- BiRhTe (space group P213, cubic), temperature: 600, carriers: electrons, doping: 19: AMSET, without screening, in r2SCAN with spin-orbit coupling Seebeck coefficient calculated with AMSET at 600 K and an electron concentration of 10¹⁹ cm⁻³ 80 μV K⁻¹